Simulation summary

Ba4LaS5 in I4/m by r²SCAN+rVV10 → shear modulus G 29.6 GPa, Young's modulus 74.9 GPa, Poisson's ratio ν 0.26, density ρ 4.59 g cm⁻³, incompressibility K 53.1 GPa, universal anisotropy index (5G_V/G_R + K_V/K_R − 6) 1.2
CuGdO3 in R-3c, #167 by r²SCAN+U → shear modulus G 75 GPa, Young's modulus 198 GPa
Cu3Ba2NaO6 in Fmmm, #69 by r2SCAN → shear modulus G 33.3 GPa, Young's modulus 87.8 GPa, Poisson's ratio ν 0.32, density ρ 5.63 g cm⁻³, incompressibility K 81.0 GPa, universal anisotropy index (5G_V/G_R + K_V/K_R − 6) 0.48
AlRbAs2O7 in P-1, #2 by r2SCAN → shear modulus G 44.9 GPa, Young's modulus 108 GPa, Poisson's ratio ν 0.20, density ρ 4.06 g cm⁻³, incompressibility K 55.4 GPa, universal anisotropy index (5G_V/G_R + K_V/K_R − 6) 0.71; vs expt.: density = 4.09 g/cm³ (triclinic, calculated from lattice parameters, X-ray diffraction)